First-principles data

* Y2AlInI8 (space group P-1): r2SCAN+rVV10 volume of the conventional unit cell 496.6 Å³, number of formula units Z 1, volume per atom 41.38 Å³
* hexagonal NaAgCO$_3$ (space group P6$_3$/mmc): PBEsol+D3 volume of the conventional unit cell (Z = 2) 143.4 Å³
* Hf2NiGe (space group P21/m): r2SCAN volume of the conventional unit cell (8 atoms) 138.4 Å³
* tetragonal CdGa$_2$PbAs$_4$ (space group I$\bar{4}$2m): PET-OMat-S+D3(BJ) (machine-learned potential) volume of the conventional unit cell 419.6 Å³, number of formula units Z 2